When Hf1 In4 Se6 Ti1 (space group Pm) is calculated with rev-vdW-DF2, the mean distance from Ti to its 6 nearest neighbours is 2.616 Å and the mean distance from Hf to its 6 nearest neighbours is 2.689 Å.